Computed values

Compound & Space group & lab value & Functional & Result \\
\hline
Ho6IrAu2 & No. 189 & - & r²SCAN & ρ 11.64 g/cm3; energy relative to competing phases 39 meV/atom; density of states at the Fermi energy 0.87 per eV per atom \\
Lu2Pd2Pb & No. 127 & - & r2SCAN+rVV10 & ρ 12.21 g/cm3; energy relative to competing phases -38 meV/atom; atomization energy per atom 5.10 eV/atom; density of states at the Fermi energy 0.53 per eV per atom \\
Hg2NiWO6 & No. 1 & - & r²SCAN & ρ 8.43 g/cm3; energy relative to competing phases 98 meV/atom; atomization energy per atom 4.32 eV/atom \\
Gd2CrO6 & I-42m & - & r²SCAN & ρ 6.08 g/cm3; energy relative to competing phases 29 meV/atom; atomization energy per atom 6.11 eV/atom \\
SrCr2O7 & P42/nmc & - & r²SCAN & ρ 3.38 g/cm3; energy relative to competing phases -4 meV/atom; atomization energy per atom 5.07 eV/atom \\
Na4BaO3 & No. 156 & - & PBEsol & ρ 3.68 g/cm3 \\
TlI & P63/mmc & TlI (Cmcm): cohesive energy = 2.1 eV per atom; TlI (phase not stated): density = 7.1 g/cm³ (one of two forms listed, form not named) & r2SCAN+rVV10 & ρ 5.24 g/cm3; atomization energy per atom 2.49 eV/atom \\
LiDyS2 & No. 166 & - & vdW-DF3-opt2 & ρ 4.89 g/cm3; energy relative to competing phases -33 meV/atom \\